Calculated properties

At the r²SCAN level, the Ta-Nb-Co compound Ta4Nb3Co6 (R-3m, No. 166) shows a density of 12.2 g/cm³. At the r²SCAN level, TaFe2Rh (P4/nmm) shows a density of 11.91 g/cm³, an energy above competing phases of 48 meV/atom, a cohesive energy of 5.90 eV/atom and a states at Fermi level of 0.51 per eV per atom. At the r2SCAN+rVV10 level, a-Nb0.52Ge0.24Ti0.24O2.26 (remark: a learned potential made the glass) shows a density of 4.073 g/cm³, a Young's modulus of 75.506 GPa, a mean coordination of the cations of 5.185, a mean bond length of 1.898 Å and a formation energy of -2.682 eV/atom. At the HSE level, SrLa2S2H4 (I4/mmm) shows a density of 4.582 g/cm³, a mean distance to the nearest neighbour of 2.598 Å, a lattice constant a of 4.050 Å, a lattice constant c of 19.16 Å and a mean distance from the La site to its 4 nearest neighbours of 2.540 Å. According to r²SCAN, the Pd-Au-Sn compound PdAuSn2 (P-3m1, No. 164) has a density of 10.54 g/cm³, a mean distance to the nearest neighbour of 2.767 Å, a lattice constant a of 4.183 Å, a lattice constant c of 5.623 Å and a mean distance from the Pd site to its 8 nearest neighbours of 2.767 Å. At the r²SCAN level, Cd4SSe2Te (P2/m) shows a density of 6.745 g/cm³, a mean distance to the nearest neighbour of 2.839 Å, a lattice constant a of 7.031 Å, a lattice constant b of 4.047 Å, a lattice constant c of 7.035 Å and a β of the conventional cell of 109.3 °. According to r²SCAN, the Ru-Zn compound RuZn5 (I4, No. 79) has a density of 8.10 g/cm³, an energy above competing phases of 16 meV/atom, a cohesive energy of 2.41 eV/atom and a states at Fermi level of 0.43 per eV per atom. According to r²SCAN, Mn2CoGe (manganese cobalt germanide) (Imm2, No. 44) has a density of 7.65 g/cm³, an energy above competing phases of 92 meV/atom, a cohesive energy of 3.90 eV/atom and a states at Fermi level of 0.56 per eV per atom.